## delafossite AgAlO2 in R-3m, -1.5% uniaxial strain along [11-20]
WC results
average electron effective mass: 0.48 m0

## FeNiLi4O6 in C2
r2SCAN+U results
average electron effective mass: 2.90 m0

## Ga3Rb2 in I4/mmm
DFT (r2SCAN) results
average electron effective mass: 0.25 m0

## NiC4N2H8O4 in C2/m, sheet, 1 layer
r2SCAN+rVV10 results
remark: doubtful
average electron effective mass: 3.81 m0

## Fe2CaNaCl8 in P-1
r2SCAN+U+rVV10 results
average electron effective mass: 15.00 m0

## TlAgO5Se in C2/c
DFT (r2SCAN) results
average electron effective mass: 0.37 m0

## K2TeBr3Cl3 in Cm
r2SCAN+rVV10 results
remark: doubtful
average electron effective mass: 0.65 m0

## TiRbFrCl6 in F-43m
hybrid DFT (HSE06) results
average electron effective mass: 2.91 m0

## AgCs3O2 in Pnnm
r2SCAN+rVV10 results
average electron effective mass: 1.00 m0

## KAg2OsCl8 in P-1
r2SCAN+rVV10 results
average electron effective mass: 6.00 m0

## IrMgKH6 in P312
DFT (r2SCAN) results
average electron effective mass: 1.00 m0

## WK3O3F3 in R3
DFT (r2SCAN) results
average electron effective mass: 3.70 m0

## Al4AsSb3 in I-42m
hybrid DFT (HSE06) results
average electron effective mass: 0.24 m0

## CaLuCuSeS2 in Cmcm
DFT (r2SCAN) results
average electron effective mass: 0.70 m0

## InBiCu2Se4 in I-42m
DFT (LDA) results
average electron effective mass: 0.50 m0

## CuLa2S4 in P21/c
DFT (r2SCAN) results
average electron effective mass: 3.00 m0